Within r2SCAN, Sc₂YLa in Fm-3m is found to have a partial DOS of La 5d states at EF per eV and La atom of 0.94, a partial DOS of La 4f states at EF per eV and La atom of 0.18, a partial DOS of Y 4d states at EF per eV and Y atom of 0.95 and a partial DOS of Sc 3d states at EF per eV and Sc atom of 1.00.
Within r²SCAN+SOC, TaHfSi₂C₄ in P3m1 (remark: doubtful: it includes the strain energy of another functional's geometry) is found to have a ΔHf of -0.15 eV/atom.
Within r²SCAN+rVV10 shifted to the HSE06 gap, CdMgTe₂ in I-42d is found to have a calculated absorption onset energy minus bandgap of 0.03 eV, a threshold energy for direct absorption of 10 per micrometer of 3.43 eV, an α_dir(589 nm) of 0.00 per μm and an ideal solar conversion efficiency of a 0.5 micron thick PV cell without phonon-assisted absorption of 12.5 %.
Within r²SCAN+rVV10, BiBaP in Cmcm is found to have a spectral width of the hyperbolic regime of 2.24 eV and an avg. Im ε_inter for λ from 800 to 2500 nm of 13.
Zn₂AgPd₃Mg₃ in P-62m was studied in r2SCAN, where its absolute value of the nuclear quadrupole coupling constant of zinc equals 5.64 MHz and its highest pure quadrupole resonance frequency of zinc equals 1.69 MHz.
strontium hexaferrite (SrFe₁₂O₁₉) was studied in r²SCAN+U shifted to the HSE06 gap, where its refractive index n (λ → ∞) equals 2.27, its ion-clamped dielectric constant equals 5.17, its real refractive index (589 nm) equals 2.41, its long-wavelength Δn equals 0.084, its double refraction for 589 nm light equals 0.095 and its Abbe no. equals 11.
Within r2SCAN, Au₅Cu₄Pt₄ in I4/m is found to have an absorptive part of the interband relative permittivity at 3 eV of 10 and an absorptive part of the interband relative permittivity at 5 eV of 5.5.
Ac2O3 in P-3m1 was studied in HSE06, where its calculated minimum vertical gap between the valence and conduction bands equals 5.21 eV, its calculated Eg^SOC equals 4.80 eV and its calculated lowest direct energy gap with spin–orbit effects equals 5.16 eV.
Within r2SCAN, In₂PdTi in Cmcm is found to have a resistivity–mean free path product along the worst axis of 71.4 ×10⁻¹⁶ Ω m².
MnScInTe3 in P21/m was studied in r²SCAN+rVV10, where its valence-band separation Ev1 − Ev2 within the VBM spin channel equals 0.42 eV.
Within r2SCAN, GaInPt₂ in P2₁/m is found to have a partial DOS of Pt 5d states at EF per eV and Pt atom of 0.14, a partial DOS of In 5s states at EF per eV and In atom of 0.072, a partial DOS of In 5p states at EF per eV and In atom of 0.23, a partial DOS of Ga 4s states at EF per eV and Ga atom of 0.078 and a partial DOS of Ga 4p states at EF per eV and Ga atom of 0.23.
Within r2SCAN, La₃BO₃S₃ in P-1 (evaluated at temperature T = 300 K) is found to have a κL of 2.8 W m-1 K-1, a lattice thermal conductivity κl in the absence of isotopic disorder of 2.8 W m-1 K-1, a phonon thermal conductivity for a grain size of 100 nm of 1.9 W m-1 K-1, a lattice thermal diffusivity (D_lat) of 1.6 mm²/s, a volumetric heat capacity at constant volume of 1.74 MJ/(m³ K) and a heat-capacity-weighted anharmonic linewidth-to-frequency ratio in percent of 2.2.
Cd₅TeS₄ in R3m (evaluated at temperature T = 300 K) was studied in r²SCAN+rVV10, where its median heat-carrier speed in the most thermally conductive direction equals 1.1 km/s and its median lifetime of heat-carrying phonons along the direction of highest thermal conductivity equals 18 ps.
Within r2SCAN, Sr₂AlCO₃F₅ in P2₁/c is found to have a F 2p PDOS per atom integrated over occupied states of 5.7 and a band center ε_2p − E_VBM of occupied F states of -3.54 eV.
iron oxyfluoride in Pnma was studied in r²SCAN+U, where its mean vibrational wavenumber of the Fe sublattice equals 260 cm⁻¹, its mean vibrational wavenumber of the O sublattice equals 458 cm⁻¹ and its mean vibrational wavenumber of the F sublattice equals 296 cm⁻¹.
BaMnB2O5 in P21/c was studied in r²SCAN+U, where its ΔE_hull equals 0.0 meV atom⁻¹ and its D_calc equals 4.17 g/cc.
Within r2SCAN, a neutral oxygen vacancy defect in h-yttrium indium oxide is found to have a change in net magnetic moment per vacancy of 0.00 μ_B.
Sn₃ZnAu₄Sr₂ in P-4m2 was studied in r2SCAN, where its mean Bader effective charge QB of Sr equals 1.45 e, its mean Bader effective charge QB of Au equals -1.03 e, its mean Bader effective charge QB of Zn equals 0.31 e and its mean Bader effective charge QB of Sn equals 0.31 e.
Within r²SCAN+U, xanthiosite (nickel arsenate) is found to have a TN of 19 K, a mean-field transition temperature TMF of 36 K and a Weiss constant θ of -29 K.
MnHgRb₂Br₆ in C2/m was studied in r²SCAN+U+rVV10 shifted to the HSE06 gap, where its calculated absorption onset energy minus bandgap equals 1.02 eV, its threshold energy for direct absorption of 10 per micrometer equals 2.91 eV, its α_dir(589 nm) equals 0.21 per μm and its ideal solar conversion efficiency of a 0.5 micron thick PV cell without phonon-assisted absorption equals 9.5 %.
Within SevenNet-l3i5 (machine-learned potential), Cd₂RbBO₃Br₂ in R32 is found to have a frequency of the lowest Γ-point optical mode (negative values denote imaginary frequencies) of 27.98 cm⁻¹.
C₃H₅NS₂ in P-1 (under 3 GPa pressure) was studied in rVV10, where its average electron effective mass equals 2.26 m₀.
Ga₂AsSb(001) contacted by YTe was studied in r2SCAN, where its γ_int equals -0.27 J/m^2.
VTiZnLiN₄ (10-1) in Pc was studied in r2SCAN (remark: may be polar), where its surface formation energy equals 1.71 J/m^2.
Within r2SCAN, Rh₆Mn₅Si in Immm is found to have a D(EF) of 0.45 per eV per atom.
Within r2SCAN, Mn₆CaGe₆ in Immm is found to have a D(EF) of 0.41 per eV per atom.
Within r2SCAN, AlB2-type hafnium diboride (11-22) in P6/mmm is found to have a surface formation energy of 3.18 J/m^2.
Within r2SCAN, FeNiRh in Imm2 is found to have a distance between the nearest iron and nickel atoms of 2.44 Å and a distance between the nearest iron and rhodium atoms of 2.53 Å.
Within r2SCAN, dysprosium disilicate in P-1 is found to have a distance between the nearest silicon and oxygen atoms of 1.59 Å and a distance between the nearest dysprosium and oxygen atoms of 2.19 Å.
Within r2SCAN, BaIr2Si2 in I4/mmm is found to have a D(EF) of 0.20 per eV per atom.
Within r²SCAN+rVV10, RhSr₂As in Amm2 (remark: metallic, and in good metals electrons carry most of the heat) is found to have a ratio of bulk modulus to shear modulus of 2.52, a speed of sound (longitudinal) of 3.66 km/s, a shear wave velocity of 1.86 km/s, an average elastic wave velocity vm of 2.09 km/s, a Debye temperature of 208 K and a κph,min of 0.46 W m-1 K-1.
TaCr₂O₆ in P-31m was studied in r²SCAN+U, where its modulus of the Cr atomic spin moment with SO coupling equals 2.15 μ_B and its total spin moment M_spin with spin–orbit coupling (SOC) equals 5.00 μB per formula unit.